First-principles data

Crystal, Symmetry, Functional, Theoretical energy gap [eV]
In(NH3)2F3, C2/m, r2SCAN+rVV10, 4.97